* Hf2FePd9 (P-3m1): PBEsol (remark: not the ground state) E_form -0.6 eV/atom
* SrTa₂O₆ (P4/mmm), holes: r2SCAN with spin–orbit coupling thermoelectric power at 900 K and a carrier density of 1e+18 cm⁻³ 825 uV/K, thermoelectric power at 900 K and a carrier density of 1e+19 cm⁻³ 627 uV/K, thermoelectric power at 900 K and a carrier density of 1e+20 cm⁻³ 429 uV/K, thermoelectric power at 900 K and a carrier density of 1e+21 cm⁻³ 233 uV/K
* ordered Hf₀.₅Zr₂.₅Si₂ (P4/m): r2SCAN mean atomic volume 19 Å3/atom
* KF·2H₂O (Pmc2₁): HSE06 computed minimum direct band gap 7.49 eV, computed E_gap with SO coupling 7.27 eV